DFT results

Compound; Symmetry; Theory; Remark; Formation energy per atom [eV/atom]
InZn2NO2; #36; r2SCAN+rVV10; doubtful: it includes the strain energy of another functional's geometry; -1.2
SrGa2GeN4; Ama2; r2SCAN; -; -0.6
Ga4Al2PSb2As3; P1; PET-OMat-S (machine-learned potential); -; -0.3
Sc3GaO6; Cmc21; r2SCAN; -; -3.4